compound & space group & functional & electron-phonon coupling λ \\
\hline
LuPtAl & P$\bar{6}$2m & linear response in r²SCAN & 0.41 \\
Zr$_{4}$Zn$_{2}$O & C2/m & linear response in PBEsol & 0.75 \\